DFT results

Compound  Symmetry  Functional  Gap slope with pressure [meV/GPa]  Calculated gap slope with log volume [eV]  Calculated least direct gap slope with log volume [eV]  Hydrostatic bulk modulus [GPa]
CaC2O2N2  R3c  DFT-r2SCAN  -66.8  4.28  4.00  64.0
zinc phosphorus triselenide (Zn2P2Se6)  C2/m  r2SCAN+rVV10  45.8  -1.19  0.78  25.9